C12H7Cl4NO2S in P-1; r2SCAN+rVV10; energy above hull (E$_{hull}$): 284 meV/atom; energy of cohesion: 4.90 eV per atom; calculated density: 1.74 g/cm3
cubic La$_{3}$Cu$_{3}$Bi$_{4}$ in #220, V$_{\mathrm{Bi}}$[0] center, Bi-rich conditions; r2SCAN+rVV10; defect formation energy without geometry optimisation: 3.45 eV
β-Al$_{0.25}$In$_{0.25}$Ga$_{1.5}$O$_{3}$/β-Al$_{1.5}$In$_{0.25}$Ga$_{0.25}$O$_{3}$ heterostructure, pseudomorphic on β-Ga$_{2}$O$_{3}$($\bar{2}$01); a dielectric-dependent hybrid+SOC; CBM of the second layer relative to the first layer: 0.889 eV; computed band gap E$_{g}$ of the first layer: 5.05 eV; computed band gap E$_{g}$ of the second layer: 6.25 eV
TlMo3Se3 in P63/m; r2SCAN; density of states at the Fermi energy: 0.017 per eV per atom
cubic Ta$_{4}$Co$_{2}$N in #227; r2SCAN; orientation-averaged linear expansion coefficient α(300 K): 6.0 ×10⁻⁶ K⁻¹; mean α$_{L}$ (300–1000 K): 6.6 ×10⁻⁶ K⁻¹; fully quasi-harmonic thermal expansion coefficient at 300 K: 6.2 ×10⁻⁶ K⁻¹; electronic contribution to the thermal expansion coefficient: 0.1 ×10⁻⁶ K⁻¹; average Gruneisen parameter at 300 K: 1.68; (∂P/∂T)_V at 300 K: 4.6 MPa/K
monoclinic Cs$_{2}$La$_{2}$Ta$_{3}$NbO$_{14}$ in #8; HSE06; computed bandgap: 3.5 eV
triclinic C$_{18}$H$_{12}$F$_{4}$MnN$_{2}$O$_{6}$ in #2; r2SCAN+rVV10; B/G: 2.67; longitudinal wave speed c$_{L}$: 4.52 km/s; transverse wave speed c$_{T}$: 2.26 km/s; average sound velocity: 2.53 km/s; θ$_{D}$: 354 K; minimum lattice thermal conductivity κ$_{min}$: 1.1 W/(m·K)
Sr5In2As in I4/mcm; r2SCAN; closest In–In contact distance: 2.88 Å; Sr–In nearest-neighbor distance: 3.32 Å; Sr–As nearest-neighbor distance: 3.49 Å
monoclinic InGaBAlP$_{4}$ in #6; PBEsol; maximum zone-centre phonon frequency ω$_{max}$ of the modelled cell: 624.9 1/cm; ΔH$_{mix}$ relative to InGa$_{2}$AlP$_{4}$ (Pm) and InB$_{2}$AlP$_{4}$ (Pm): 16.72 meV/atom
C12H18N4O6U in P-1; r2SCAN+rVV10; C24: -0.5 GPa; C25: 1.7 GPa; C26: -0.5 GPa; C34: 2.6 GPa; C35: 5.7 GPa; C36: 0.8 GPa
triclinic AuNpCl$_{6}$ in #2; r2SCAN+rVV10 shifted to the HSE06 gap; refractive index (589 nm, 59° from c): 2.18; n(589 nm) at 30° from the a axis: 2.25; refractive index (589 nm, 50° from c): 2.65
monoclinic Tl$_{2}$YUS$_{4}$ in #10; r2SCAN+rVV10; electric field gradient V$_{zz}$ at Y: 1.82 ×10²¹ V/m²; EFG asymmetry (Y): 0.13
orthorhombic Ag$_{3}$AsSe$_{4}$ in #31, NSP calculation; r2SCAN+rVV10; calculated density: 6.02 g/cm3; energy of cohesion: 3.00 eV per atom
orthorhombic In$_{3}$Al$_{2}$P$_{3}$Sb$_{2}$ in #44; r2SCAN+D3(BJ); strong-absorption edge at α = 10 × 10⁴ cm⁻¹: 2.298 eV; R at 589 nm: 34.03 %; refractive index at 589 nm: 3.767; 589 nm extinction coefficient: 0.342; refractive index at 193 nm: 1.182; 193 nm extinction coefficient: 2.357
hexagonal NdAuGe in #186; r2SCAN; average partial charge on neodymium by Bader partitioning: 1.67 e; average partial charge on gold by Bader partitioning: -1.13 e; average partial charge on germanium by Bader partitioning: -0.54 e
1L PtTe$_{2}$ in contact with Sc(0001); r2SCAN+rVV10 (remark: the sheet didn't stay whole); unrelaxed work of adhesion: 2.17 J m⁻²; height of the monolayer above the substrate surface: 2.35 Å; contact work function: 3.72 eV; vacuum level (VL) shift due to the added sheet: 0.908 eV
monoclinic Ca$_{2}$Ir$_{3}$Si$_{5}$ in #15; r2SCAN; average interband dielectric loss factor ε″ over the 800–2500 nm band: 30
tetragonal MgBeSn$_{2}$P$_{4}$ in #82; GW (G0W0 from r2SCAN); computed bandgap: 2.0 eV
Ag2TcBr6, Zn substituting for Ag in a sheet, 1 in 8; r2SCAN+D3(BJ); E$_{vac}$ − E$_{F}$: 5.9 eV
monoclinic indium monoselenide in #12, [001] axis strained uniaxially by -4.5%; vdW-DF2; strain energy per atom: 1.828 meV/atom; uniaxial stress (+ tensile, − compressive): -0.379 GPa
tetragonal MnHfTiO$_{6}$ in #102; r2SCAN+U; mean atomic volume: 11 A^3/atom
orthorhombic CaTaNb$_{2}$O$_{8}$ in #65; r2SCAN; computed energy gap including spin-orbit interaction: 0.00 eV
orthorhombic La$_{3}$Ga$_{2}$Al$_{3}$ in #63; r2SCAN; average interband dielectric loss factor ε″ over the 800–2500 nm band: 30
orthorhombic Ta$_{2}$NbPd$_{6}$Al$_{3}$ in #65; PET-OMAD-S (machine-learned potential); mean atomic volume: 15 A^3/atom
tetragonal CdAg$_{6}$Al in #123; r2SCAN; mean atomic volume: 17 A^3/atom
Sr3Fe2O7 in Cmcm; r2SCAN (remark: the magnetic order is undecided); magnetization M: 0.7 Bohr magnetons per atom
orthorhombic Sn$_{4}$TeS$_{3}$ in #31; r2SCAN+rVV10; calculated density: 5.18 g/cm3
tetragonal NiPt$_{4}$ in #87, (110) surface plane, outermost layer half a plane of Ni, subsurface Pt; r2SCAN; magnetic moment within the atomic spheres of the uppermost Ni atoms: 1.14 Bohr magnetons; magnetic moment within the atomic spheres of the uppermost Pt atoms: 0.28 Bohr magnetons
KZn4P2As in P4/mmm, on the lattice of RbZn4P2As; HSE06; mean nearest-neighbour distance: 2.605 Å; mean K-site bond distance (CN = 20): 3.900 Å
monoclinic Ca$_{2}$Mg$_{3}$Pt$_{2}$Ga in #8; r2SCAN (remark: metallic, and in good metals electrons carry most of the heat); B/G: 2.05; longitudinal wave speed c$_{L}$: 3.94 km/s; transverse wave speed c$_{T}$: 2.14 km/s; average sound velocity: 2.39 km/s; θ$_{D}$: 255 K; minimum lattice thermal conductivity κ$_{min}$: 0.59 W/(m·K)
tetragonal MgZrBi in #129; r2SCAN+rVV10; modulus of rigidity (G): 23 GPa; modulus of elasticity: 64 GPa
ZrNi2Ge3 in I4/mmm, Si substituting for Ge (7-fold site), 1 in 12; LDA; density of states N(E) averaged over approximately E$_{F}$ ± 0.4 eV: 0.414 states/eV per atom